Simulation summary

r2SCAN predicts that cubic Co₅NiSe₈ [F4̄3m, cubic] has a unit cell volume (56 atoms) of 943.1 Å³ and a volume per atom of 16.84 Å³.

r2SCAN predicts that monoclinic Co₁₀Ge₃Si₇ [P2₁, monoclinic] has a volume of the unit cell of 438.8 Å³ and a number of formula units Z of 2.

PET-OMAD-S (machine-learned potential) predicts that tetragonal Ta₂CN [P4/mmm, tetragonal] has a unit cell volume of 42.76 Å³, a number of atoms in the cell of 4 and a volume per atom of 10.69 Å³.

r2SCAN predicts that tetragonal Hf₈Sn [I4/mmm, tetragonal] has a unit cell volume of 398.3 Å³ and a number of formula units Z of 2.

BLYP gives rutile lead dioxide a unit cell volume (Z = 2) of 92.88 Å³.

vdW-DF-C09 predicts that L12 Ni₃Fe has a cell volume V of 42.58 Å³ and a number of formula units Z of 1.

PET-MAD-S 1.6 (machine-learned potential) predicts that C40 vanadium disilicide has a unit-cell volume (Z = 3) of 111.3 Å³.

SevenNet-0 (machine-learned potential) gives orthorhombic Sr₄Al₅Cd [Amm2, orthorhombic] (remark: doubtful: it relaxed to a cell whose proportions differ from the given one's by over 8%) a volume of the unit cell (20 atoms) of 623.7 Å³.

AM05 predicts that trigonal ordered In₀.₅Al₀.₅N [P3m1, trigonal] has a unit-cell volume (8 atoms) of 104.9 Å³.

BEEF-vdW predicts that MoSi2-type Ti2Pd [I4/mmm] has a volume of the unit cell (Z = 2) of 97.70 Å³.

r2SCAN predicts that tetragonal Ti₉GaAl₂ [P4/mmm, tetragonal] has a conventional cell volume (12 atoms) of 197.0 Å³.

r2SCAN predicts that perovskite YGaO₃ [Pnma, orthorhombic] has a unit-cell volume (20 atoms) of 219.6 Å³.

BLYP gives rocksalt tantalum nitride a cell volume V of 89.36 Å³, a number of atoms in the cell of 8 and a volume per atom of 11.17 Å³.

r2SCAN gives Mg11Cu2Sb8 [P-1] a unit cell volume (42 atoms) of 1155 Å³.

r2SCAN+SOC gives orthorhombic WRu₃ [Pmm2, orthorhombic] a conventional cell volume (Z = 1) of 56.35 Å³.

r2SCAN+SOC gives orthorhombic Cs₂Ca₂H₂Cl₃F [Cmme, orthorhombic] a unit cell volume (Z = 4) of 1028 Å³ and a volume per atom of 25.71 Å³.